Computed values

When tetragonal Mo2Mn (space group I4/mmm) is calculated with hybrid DFT (HSE06) (remark: not the ground state), the net moment per formula unit is 2.83 μB. We ran DFT (r2SCAN) on NiTe7Se8O32 (space group P1) (remark: the magnetic order is undecided) and found that its net magnetic moment is 2.00 μB per formula unit. When cubic NbZn6 (space group Fm-3m) is calculated with DFT (r2SCAN), the total magnetic moment is 1.32 μB/formula unit. We ran DFT (r2SCAN) on monoclinic Ba8In6O17 (space group C2/m) and found that its magnetic moment is 0.00 μB/formula unit.